Computed values

Calculations on a neutral Zn vacancy in Ti2ZnSn (Pmmm) (32-atom cell, from the pure elements) with PET-OMAD-S (machine-learned potential) yield a formation energy of 2.00 eV.